First-principles data

HSE06+SOC run on K2O2 in Cmce, holes (remark: The holes are so heavy that they may hop rather than move in bands, which the calculation assumes) finished: absolute Seebeck coefficient S(T = 900 K) at doping level N = 1e+18 cm⁻³ = 895 uV/K, absolute Seebeck coefficient S(T = 900 K) at doping level N = 1e+19 cm⁻³ = 697 uV/K, absolute Seebeck coefficient S(T = 900 K) at doping level N = 1e+20 cm⁻³ = 498 uV/K, absolute Seebeck coefficient S(T = 900 K) at doping level N = 1e+21 cm⁻³ = 302 uV/K
TM run on CaBrF (calcium fluorobromide) in F-43m (remark: doubtful: the cell and its end members may not have kept one structure) finished: mixing enthalpy with respect to Fm-3m CaF₂ and Fm-3m CaBr₂ = 317.2 meV atom⁻¹
hybrid DFT (HSE06) run on quartz (silica) in P3₂21, Al_{Si}-Mg_{Si} pair finished: (-1/-2) charge transition level above the VBM = 3.36 eV, (-1/-2) charge transition level below the CBM = 4.42 eV
SOGGA run on Cu4CdHgSn2Te8 in Amm2, at 8 GPa finished: volume = 26.0 Å³/atom
r2SCAN+U run on Fe2V3Sb(PO4)6 in P1 finished: G = 56.8 GPa, E-modulus = 150 GPa, Poisson's ratio = 0.32, ρ = 3.58 g/cc, bulk modulus B = 140 GPa, elastic anisotropy (universal index) = 0.12
r2SCAN+rVV10 run on CsCuS in Pnma finished: electron DOS effective mass = 0.48 m₀, CB effective density of states at 300 K = 8.3e+18 cm^-3, CB1–CB2 separation = 0.42 eV, hole effective mass = 0.69 m₀, mdh* = 2.0 m₀, effective DOS Nv (T = 300 K) = 7.3e+19 cm^-3
r2SCAN+rVV10 run on BaAgSbSe₃ in P2₁/m finished: electron DOS effective mass = 0.73 m₀, CB effective density of states at 300 K = 1.5e+19 cm^-3, CB1–CB2 separation = 0.69 eV, hole effective mass = 1.3 m₀, mdh* = 2.4 m₀, effective DOS Nv (T = 300 K) = 9.4e+19 cm^-3
DFT (r2SCAN) run on AgPtIrO₆ in P-31c finished: heat of formation = -0.52 eV atom⁻¹
AM05 run on BaRhCl₆ in R-3m (remark: doubtful: it includes the strain energy of another functional's geometry) finished: heat of formation = -1.17 eV atom⁻¹
DFT (r2SCAN) run on CaPuIrO6 in P-31c finished: calculated minimum vertical gap between the valence and conduction bands = 0.26 eV, calculated band gap with SOC = 0.00 eV
DFT (r2SCAN) run on Pd₇Al₂Sn in I4/mmm finished: ωp = 4.46 eV, root-mean-square Fermi velocity = 6.66 ×10⁵ m/s, λ × ρ0 = 17.7 ×10⁻¹⁶ Ω m², ħω_p,min = 4.26 eV, plasma frequency along the direction where it is highest = 4.56 eV, resistivity–mean free path product along the best axis = 17.6 ×10⁻¹⁶ Ω m²
r2SCAN+U+rVV10 run on CsCaMnCl₅ in C2/c finished: electron DOS effective mass = 0.54 m₀, CB effective density of states at 300 K = 9.9e+18 cm^-3, gap to the next-higher conduction band in the same spin channel = 0.05 eV, separation between the spin-up and spin-down conduction band minima = 0.10 eV, hole effective mass = 2.5 m₀, mdh* = 1.5 m₀
hybrid DFT (HSE06) run on TiBO₃ (titanium borate) in C2/c, (10-1) surface, O termination above TiBO, from the bulk band edges finished: surface electron affinity = 2.99 eV
DFT (r2SCAN) run on LaAgMo₂O₈ (silver lanthanum molybdate) in P-3m1 finished: mean Bader charge on silver atoms = 0.75 e, mean Bader charge on lanthanum atoms = 2.29 e, mean Bader charge on molybdenum atoms = 2.72 e, mean Bader charge on oxygen atoms = -1.06 e
DFT (r2SCAN) run on Li₄Ca₅Pt₄ in I4/m finished: Im ε_inter at ħω = 0.5 eV = 57, Im ε_inter at ħω = 0.75 eV = 42, Im ε_inter at ħω = 1 eV = 36, Im ε_inter at ħω = 1.25 eV = 22, Im ε_inter at ħω = 1.5 eV = 19, Im ε_inter at ħω = 2 eV = 9.9
M05-2X run on Zn₆S₃SeTe₂ in P3m1 finished: calculated min. direct gap = 3.616 eV
HSE12 run on Co₂Ga₂Sn in P-3m1 finished: volume = 14.5 Å³/atom
DFT (r2SCAN) run on ZnAl₂GeN₄ in I-42m finished: static εr = 8.8
rVV10 run on 1T-titanium disulfide, Cr_{Ti}, 1/9 substitution finished: substitutional energy = 2.34 eV
DFT (r2SCAN) run on CsN in Immm finished: ρ = 4.05 g/cc, energy relative to competing phases = 61 meV atom⁻¹, energy of cohesion = 2.85 eV atom⁻¹
hybrid DFT (HSE06) run on orthorhombic lanthanum tantalate, under biaxial strain of -1.2% in the (010) plane finished: calculated VBM–CBM gap = 5.01 eV
DFT (r2SCAN) run on Ga₅Al₇ in C2/m finished: Ga-4s N(EF) per eV per Ga atom = 0.11, Ga-4p N(EF) per eV per Ga atom = 0.24, Al-3p N(EF) per eV per Al atom = 0.23
r2SCAN+rVV10 run on I4/mmm Pa(110) on Pmc21 AlInN2(010) [wurtzite (10-10)] (remark: this method failed a lab check: work of separation) finished: work of separation = 3.43 J/m2
DFT (r2SCAN) run on zinc-blende GaAs in F-43m, Se on As's site next to interstitial H finished: E_bind (energy released on pairing) for Se_{As}⁺¹ + Hᵢ⁺¹ → (Se_{As}-Hᵢ)⁺² = -0.37 eV, E_bind (energy released on pairing) for Se_{As}⁺¹ + Hᵢ⁻¹ → (Se_{As}-Hᵢ)⁰ = 0.78 eV